compound & space group & theory & result \\
\hline
MgZn$_2$Ge$_3$As$_6$ & C2 & hybrid DFT (HSE06) & cell volume V 561.2 Å³; number of atoms in the cell 24 \\
K$_2$PdCl$_4$ & P4/mmm & PET-MAD-S 1.6 (machine-learned potential) & cell volume V (Z = 1) 203.6 Å³ \\
Ta$_3$Ru$_4$Cu & Pmmm & HISS & cell volume V 118.9 Å³; number of formula units Z 1 \\
Co$_2$Zn$_2$SnGe & Amm2 & DFT-PBEsol & cell volume V (12 atoms) 184.3 Å³; volume per atom 15.36 Å³ \\
BaSrPtSb & F$\bar{4}$3m & r2SCAN+rVV10 & cell volume V (16 atoms) 484.6 Å³ \\
Ti$_5$B$_6$ & Cmmm & DFT (r2SCAN) & cell volume V (22 atoms) 220.2 Å³ \\
TiCrB & P-62m & PET-OMat-S (machine-learned potential) & cell volume V (9 atoms) 99.38 Å³ \\
Hf$_2$ZrGeO$_8$ & Pmm2 & AM05 & cell volume V 129.0 Å³; number of formula units Z 1 \\